monoclinic nickel gold arsenide (NiAu₂As₂) (space group P2₁/c) / r2SCAN+rVV10 / unit cell volume: 1346 Å³ / number of formula units Z: 16
hexagonal Au-Ag-Sn compound AuAg₂Sn (space group P6̄m2) / PW91 / unit-cell volume: 90.75 Å³ / number of formula units Z: 1
Sr2Bi2S5 (space group Pnma) / r2SCAN+rVV10 / volume of the unit cell (Z = 4): 933.8 Å³
niccolite (AsNi) / optB88-vdW / conventional cell volume: 59.42 Å³ / number of atoms in the cell: 4
Sc3C2 (space group R-3c) / HSE / cell volume (hexagonal axes, 30 atoms): 454.7 Å³
tetragonal Ti-Fe-Ga compound TiFeGa (space group I4mm) / r²SCAN (remark: doubtful) / unit cell volume: 83.72 Å³ / number of formula units Z: 2
tetragonal titanium manganese oxide (TiMnO₄) (space group I4̄m2) / GGA-PBEsol / unit cell volume (Z = 2): 129.6 Å³ / volume per atom: 10.80 Å³
monoclinic BiLi₂O₆Sb (space group C2) / r²SCAN / unit-cell volume: 244.4 Å³ / number of formula units Z: 2
rhombohedral tantalum carbide (Ta₃C₂) (space group R3̄m) / r²SCAN / volume of the unit cell (hexagonal axes, 15 atoms): 190.8 Å³ / volume per atom: 12.72 Å³
defect chalcopyrite Ga₂Se₄Zn / r2SCAN+rVV10 / cell volume: 332.1 Å³ / number of atoms in the cell: 14
orthorhombic titanium molybdenum silicide (TiMo₂Si₆) (space group C222) / r²SCAN / unit cell volume (Z = 2): 243.1 Å³
monoclinic Ba-Ca-Mg-Bi compound Ba₃CaMg₅Bi₆ (space group Cm) / r²SCAN / cell volume (Z = 2): 1063 Å³ / volume per atom: 35.43 Å³
tetragonal mercury fluoride (Hg₇F₁₃) (space group I4/mmm) / r²SCAN / conventional cell volume: 586.0 Å³ / number of formula units Z: 2
tetragonal Fe-Ir-Al compound FeIr₂Al₃ (space group P4/mmm) / MS0 / unit cell volume: 76.01 Å³ / number of formula units Z: 1
Hf2TiRu (space group P4/mmm) / GGA-PBEsol / unit-cell volume (4 atoms): 71.25 Å³
tetragonal AsB (space group P4₂/mnm) / GFN1-xTB (tight binding) / volume of the conventional unit cell (8 atoms): 111.4 Å³
rhombohedral Cs-Rb-Sn compound Cs₃RbSn (space group R3̄m) / r²SCAN / unit-cell volume (hexagonal axes): 1189 Å³ / number of formula units Z: 3
hexagonal BN₂Sc (space group P6̄m2) / rev-vdW-DF2 / cell volume: 122.3 Å³ / number of atoms in the cell: 12 / volume per atom: 10.19 Å³
cubic lutetium indium fluoride (LuInF₆) (space group Fm3̄m) / r²SCAN / cell volume: 592.6 Å³ / number of formula units Z: 4 / volume per atom: 18.52 Å³
monoclinic cesium copper tin sulfide (CsCuSnS₃) (space group Pm) / r2SCAN+rVV10 / cell volume V (Z = 2): 321.4 Å³
orthorhombic FSY (space group Pnma) / PET-OMat-S+D3(BJ) (machine-learned potential) / unit cell volume: 227.2 Å³ / number of atoms in the cell: 12
K2TlTaSe4 (space group I-42m) / r²SCAN / cell volume (Z = 2): 515.0 Å³ / volume per atom: 32.19 Å³
rhombohedral cadmium mercury sulfide (CdHg₆S₇) (space group R3m) / Stillinger-Weber (force field) / volume of the conventional unit cell (hexagonal axes): 1054 Å³ / number of atoms in the cell: 42
triclinic Ni-Au-Ga compound Ni₆Au₃Ga₂ (space group P1̄) / r²SCAN / unit-cell volume (Z = 2): 287.8 Å³